Computed values

r2SCAN run on Sc2AlN3 [Immm] finished: cell volume (12 atoms) = 125.1 Å³
PBE run on LiErPtSn [P63mc] finished: volume of the conventional unit cell = 154.9 Å³, number of formula units Z = 2
r2SCAN run on Sc3PbB [Pm-3m] finished: unit-cell volume = 101.9 Å³, number of atoms in the cell = 5, volume per atom = 20.38 Å³
r2SCAN run on Hf2Fe7 [C2/m] finished: unit cell volume = 245.3 Å³, number of atoms in the cell = 18
PET-OMAD-S (machine-learned potential) run on Fe6W2SiGe3 [I4mm] finished: conventional cell volume (24 atoms) = 280.3 Å³, volume per atom = 11.68 Å³
r2SCAN+rVV10 run on cubic potassium bismuthide finished: unit cell volume = 619.5 Å³, number of formula units Z = 4, volume per atom = 38.72 Å³
r2SCAN+U run on FeYBa2O5 [P21/c] finished: unit cell volume = 601.9 Å³, number of atoms in the cell = 36
r2SCAN+rVV10 run on Y5As4Te [Immm] finished: conventional cell volume = 506.0 Å³, number of formula units Z = 2
PBE+U run on FeMgF4 [Cmmm] finished: volume of the unit cell (12 atoms) = 143.7 Å³
LDA run on Pd2LuSb [Fm-3m] finished: volume of the unit cell = 284.9 Å³, number of atoms in the cell = 16
r2SCAN run on TiZrCa2Si2O10 [P-1] finished: volume of the unit cell = 193.8 Å³, number of formula units Z = 1, volume per atom = 12.11 Å³
r2SCAN run on RuSbPo [P21/c] finished: conventional cell volume (12 atoms) = 283.3 Å³